{"compound": "ZnSc2GeO6", "space_group": "P-3m1", "method": "rVV10", "unit cell volume [Å³]": 123.6, "number of formula units Z": 1}
{"compound": "Ta4VN5", "space_group": "P-6m2", "method": "PET-OMat-S (machine-learned potential)", "cell volume V (10 atoms) [Å³]": 105.3}
{"compound": "Pb3S2BrCl", "space_group": "Cm", "method": "DFT (LDA)", "volume of the conventional unit cell [Å³]": 404.2, "number of atoms in the cell": 14, "volume per atom [Å³]": 28.87}
{"compound": "TlFeS2", "space_group": "C2/m", "method": "DFT (r2SCAN)", "remark": "not the ground state; doubtful", "unit cell volume (16 atoms) [Å³]": 353.7}
{"compound": "CaPtZn", "space_group": "P-62m", "method": "DFT (r2SCAN)", "unit cell volume [Å³]": 176.0, "number of formula units Z": 3}
{"compound": "ZnSe", "space_group": "P6_3/mmc", "method": "PBE+D3(BJ)", "volume of the conventional unit cell (4 atoms) [Å³]": 74.31, "volume per atom [Å³]": 18.58}
{"compound": "Ti2MoCu", "space_group": "Fm-3m", "method": "DFT (r2SCAN)", "unit cell volume (16 atoms) [Å³]": 238.9}
{"compound": "CuSn4", "space_group": "Ccce", "method": "DFT (PBEsol)", "volume of the unit cell (Z = 4) [Å³]": 466.9}